DFT results

orthorhombic In3BP4 (#38) by MACE-MPA-0 (machine-learned potential) -> bulk modulus 69 GPa
chalcopyrite AgAlSe2 (I-42d), Mn on Al's site by DFT-HSE06 -> transition level above valence band (+1/0) 0.04 eV, transition level below conduction band (+1/0) 2.26 eV, transition level above valence band (0/-1) 0.50 eV, transition level below conduction band (0/-1) 1.80 eV
monoclinic Ti2BaO5 (#12), Ba vacancy diffusion, ion charge: 2, path: the easiest by r2SCAN on a learned potential's paths -> migration barrier 2.71 eV
orthorhombic MoO3 (#60) by the study of doping limits (r2SCAN, against HSE06's band edges) -> n-type doping limit below the conduction-band bottom -0.30 eV
monoclinic Y4CPSe2 (#10) by DFT-r2SCAN -> mean Bader charge (Y) 1.82 e, mean Bader charge (C) -2.34 e, mean Bader charge (P) -1.99 e, mean Bader charge (Se) -1.47 e
monoclinic SnSiSe3 (#14), Se-site vacancy, site 4e, (x, y, z) = (0.51, 0.72, 0.81), μ limit with the lowest defect E_form by r2SCAN+rVV10 with HSE06 band edges -> formation energy with Fermi level at valence band top (charge +2) 0.03 eV
tetragonal Ga2CuTe4 (#111) by r2SCAN+rVV10 -> band centre from the Fermi level (filled shells, Te 5s) -11.07 eV, electrons per atom (filled shells, Te 5p) 4.3, band centre from the Fermi level (filled shells, Te 5p) -2.59 eV
non-crystalline Si0.54Mg0.29Sr0.12B0.05O1.04N0.35 by r2SCAN+rVV10 (remark: a learned potential made the glass) -> mean bond length 1.968 Å, formation energy -2.529 eV/atom
orthorhombic PbRh5CoMo (#47) by DFT-PBEsol -> lowest optical phonon at the zone centre (negative if imaginary) 99.41 cm⁻¹
monoclinic MnGeOSe (#14) by DFT-r2SCAN -> electron density of states mass 1.8 m_e, effective density of conduction states at 300 K 6.1e+19 per cm³, distance to the next conduction band of its spin 0.00 eV, hole mass 1.4 m_e, hole density of states mass 2.6 m_e, effective density of valence states at 300 K 1.1e+20 per cm³
TlCuThSe3 (Cmcm), Nb on Th's site by r2SCAN+rVV10 with HSE06 band edges -> zero phonon line (hole capture at charge -1) 1.28 eV, relaxation energy (hole capture at charge -1) 0.26 eV, mean phonon energy (hole capture at charge -1) 21 meV, lower bound on the Huang Rhys factor (hole capture at charge -1) 12.4, classical barrier to nonradiative capture (hole capture at charge -1) 1.00 eV, emission peak if radiative (hole capture at charge -1) 1.02 eV
monoclinic CuTa2P6O21 (#14) by r2SCAN+U -> site moments (Cu) 0.81 μB
Im-3m Ra(111) on top of R-3m Bi2Te2Se(0001) by r2SCAN+rVV10 (remark: this method failed a lab check: work of separation) -> work of separation 0.83 J/m²
amorphous Si45As25Se30 by r2SCAN+rVV10 (remark: a learned potential made the glass; this method failed its lab check; its conductivities tend to be low) -> Allen-Feldman thermal conductivity (100 K) 0.177 W/(m K), Allen-Feldman thermal conductivity (150 K) 0.198 W/(m K), Allen-Feldman thermal conductivity (200 K) 0.209 W/(m K), Allen-Feldman thermal conductivity (250 K) 0.216 W/(m K), Allen-Feldman thermal conductivity (400 K) 0.224 W/(m K), Allen-Feldman thermal conductivity (500 K) 0.226 W/(m K)
tiemannite (HgSe) by HSEsol -> density 8.19 g/cm³, energy above competing phases -196 meV/atom [experiment: density 8.21 g/cm³ (cubic, 298 K)]
orthorhombic CrCoO4 (#63) by r2SCAN+U -> specific heat at 300 K 0.627 J/(g K)
monoclinic Pb2SrBaS4 (#10) by DFT-r2SCAN -> shear modulus (Hill average) 29.18 GPa, Young's modulus (Hill average) 73.93 GPa, Poisson's ratio (Hill average) 0.267, longitudinal speed of sound in a polycrystal 4.057 km/s, transverse speed of sound in a polycrystal 2.288 km/s
orthorhombic In3Pd4Sr2 (#64) by DFT-r2SCAN -> unscreened plasma energy of free electrons 3.67 eV, least unscreened plasma energy over polarisations 3.49 eV, lowest plasmon 11.34 eV, plasmonic quality −ε1/ε2 at 633 nm 0.71, sunlight absorbed by an opaque piece 34 %, daylight through a 10 nm film 39 %
tetragonal Au2Ca3 (#127) by DFT-r2SCAN -> electrons outside the atoms per formula unit 0.10
Cr23C6-type Ni20Hf3B6 by DFT-r2SCAN -> colour CIELAB (L*) 79, colour CIELAB (a*) -2, colour CIELAB (C*) 7
MoWSiGe3 (Amm2), 1 + 1 superlattice by WC -> density of states within about 0.4 eV of the Fermi level 0.232 states/eV per atom
monoclinic RbSb2 (#12), Rb-site vacancy, at the chemical potential limit most favorable to the defect by r2SCAN+rVV10 with HSE06 band edges -> formation energy with Fermi level at valence band top (charge 0) 0.93 eV, formation energy with Fermi level at valence band top (charge -1) 1.01 eV
orthorhombic CdMgSTe (#25), (001) biaxial strain, ε∥ = -4.5%, ε⊥ = 0 by DFT-PBEsol -> energy relative to the unstrained cell 41.87 meV/atom, mean in-plane stress, positive in tension -5.733 GPa
tetragonal Cu2TiMg (#123) by DFT-r2SCAN -> mean Bader basin volume (Mg) 6.0 Å³, mean Bader basin volume (Ti) 10.8 Å³, mean Bader basin volume (Cu) 21.3 Å³